First-principles data

Q: What does PBEsol give for TaCuAl (Imma)?
A: The bulk modulus K is 184 GPa.

Task: estimate the r²SCAN result for CaScP (I4/mmm).
Answer: D(E_F) 0.49 per eV per atom

Task: estimate the r²SCAN+rVV10 result for CsRbReO₄ (I4̄).
Answer: electron effective mass in the ab plane 7.7 m₀ and electron m* (∥ c) 4.3 m₀

Task: estimate the r²SCAN+rVV10 result for NiPtTe₄ (P2/m).
Answer: ε_2 at 0.5 eV excluding the intraband (Drude) term 72, ε_2 at 0.75 eV excluding the intraband (Drude) term 44, ε_2 at 1 eV excluding the intraband (Drude) term 39, ε_2 at 1.25 eV excluding the intraband (Drude) term 37, ε_2 at 1.5 eV excluding the intraband (Drude) term 33 and ε_2 at 2 eV excluding the intraband (Drude) term 25

Task: estimate the r²SCAN+rVV10 result for melt-quenched amorphous (HfO₂)₀.₈₇₂(SiO₂)₀.₁₀₃(Ta₂O₅)₀.₀₂₆ (remark: a learned potential made the glass).
Answer: mass density 8.91 g/cm³

Q: What does r²SCAN give for Pr₃InO (Pm3̄m)?
A: The shear modulus is 45.0 GPa, the E is 113 GPa, the Poisson coefficient is 0.26, the ρ is 7.27 g/cm³, the bulk modulus (K) is 77.0 GPa and the universal elastic anisotropy (A_U) is 0.04.

Task: estimate the LDA result for BaCr₂O₅ (Pmmn) (+1.5% uniaxial strain along [001]).
Answer: highest spin magnetic moment among all atomic sites 1.715 μ_B

Q: What does r²SCAN+rVV10 give for C6H5BrN2O (P21/c)?
A: The effective mass of electrons along the ab-plane normal is 3.8 m₀, the electron effective mass along the a axis is 6.8 m₀ and the electron effective mass along b is 18 m₀.